Calculated properties

When amorphous Ta0.51Si0.35Hf0.14O2.25 is calculated with r²SCAN+rVV10 (remark: a learned potential made the glass; the cells have voids), the Cahill–Pohl κ_min at 300 K is 0.77 W/mK, the high-temperature limit of the Cahill-Pohl minimum thermal conductivity is 0.83 W/mK, the longitudinal speed of sound is 4.20 km s⁻¹ and the shear wave velocity is 2.34 km s⁻¹. When amorphous carbon-hydrogen (51 at.% C and 49 at.% H, 2.213 g/cc) is calculated with r²SCAN+rVV10 (remark: a learned potential made the glass; the glass is under strong stress), the Cahill–Pohl κ_min at 300 K is 2.1 W/mK, the high-temperature limit of the Cahill-Pohl minimum thermal conductivity is 4.9 W/mK, the longitudinal speed of sound is 12.3 km s⁻¹ and the shear wave velocity is 6.60 km s⁻¹. When amorphous Sb0.54Te0.25Se0.14Ge0.07 is calculated with r²SCAN+rVV10 (remark: a learned potential made the glass; its conductivities tend to be high), the Cahill–Pohl κ_min at 300 K is 0.27 W/mK, the high-temperature limit of the Cahill-Pohl minimum thermal conductivity is 0.27 W/mK, the longitudinal speed of sound is 2.38 km s⁻¹ and the shear wave velocity is 1.27 km s⁻¹. We ran r²SCAN+rVV10 on amorphous Ti0.71Nb0.29O2.15 (remark: a learned potential made the glass) and found that its Cahill–Pohl κ_min at 300 K is 1.1 W/mK, its high-temperature limit of the Cahill-Pohl minimum thermal conductivity is 1.2 W/mK, its longitudinal speed of sound is 5.67 km s⁻¹ and its shear wave velocity is 3.07 km s⁻¹.